{"compound": "Zr8Si", "space_group": "I4/mmm", "method": "r2SCAN", "formation energy from the elements [eV per atom]": -0.15}